BiCl<sub>6</sub>Y (P-6, hexagonal) / r2SCAN+rVV10 / volume of the unit cell: 193.9 Å³ / number of atoms in the cell: 8
AlNbO<sub>7</sub>Sc<sub>2</sub> (Cm, monoclinic) / r2SCAN+rVV10 / unit cell volume: 284.6 Å³ / number of atoms in the cell: 22 / volume per atom: 12.94 Å³
ScPtP (P-6m2) / mBEEF / unit cell volume (3 atoms): 50.48 Å³
CoFePt<sub>2</sub> (I4/mmm, tetragonal) / r²SCAN / unit cell volume (Z = 2): 109.3 Å³
BaO<sub>4</sub>Sr<sub>3</sub> (Cmmm, orthorhombic) / MACE-MPA-0 (machine-learned potential) / cell volume: 298.0 Å³ / number of formula units Z: 2
O<sub>6</sub>RbTe<sub>2</sub> (P6<sub>3</sub>mc, hexagonal) / r²SCAN / cell volume V: 532.1 Å³ / number of atoms in the cell: 36
N<sub>2</sub>Y<sub>3</sub> (R-3m, rhombohedral) / r²SCAN / unit-cell volume (hexagonal axes): 277.8 Å³ / number of formula units Z: 3
Ge<sub>4</sub>Pd<sub>5</sub>Sr<sub>2</sub> (Cmce, orthorhombic) / r²SCAN / unit-cell volume (44 atoms): 880.0 Å³ / volume per atom: 20.00 Å³
HgSSe<sub>2</sub>Zn<sub>2</sub> (I-4m2, tetragonal) / PBEsol+D3 / cell volume V: 275.8 Å³ / number of atoms in the cell: 12
STe<sub>3</sub>Zn<sub>4</sub> (C2/m, monoclinic) / r²SCAN / unit cell volume: 352.5 Å³ / number of formula units Z: 2
ClMn<sub>2</sub>P (P3m1, trigonal) / rev-vdW-DF2 / volume of the unit cell: 80.07 Å³ / number of formula units Z: 1 / volume per atom: 20.02 Å³
AlGaInS<sub>6</sub>Sc (R3, rhombohedral) / PBEsol / unit cell volume (hexagonal axes): 582.6 Å³ / number of formula units Z: 3
Sr2CrOsO6 (R-3) / r²SCAN / cell volume V (hexagonal axes): 355.8 Å³ / number of atoms in the cell: 30
AuHf<sub>3</sub>N (Pm-3m, cubic) / r²SCAN / cell volume V (Z = 1): 84.10 Å³ / volume per atom: 16.82 Å³
Ga<sub>6</sub>La<sub>4</sub>O<sub>15</sub> (Ima2, orthorhombic) / HSE06 / conventional cell volume (Z = 4): 1356 Å³
Cd<sub>4</sub>Se<sub>3</sub>Te (Pmm2, orthorhombic) / Stillinger-Weber (force field) / conventional cell volume: 233.3 Å³ / number of formula units Z: 1